1. 1T-PtSe2 (P-3m1), sheet, 2 layers: optB88-vdW energy of cleavage 0.44 J/m2